Calculated properties

At the r2SCAN shifted to the HSE06 gap level, SrEuSi$_{2}$N$_{4}$ (I$\bar{4}$) shows an index of refraction at 589 nm for light polarized perpendicular to the c-axis of 2.26 and a refractive index for 589 nm light polarised parallel to the c-axis of 2.18.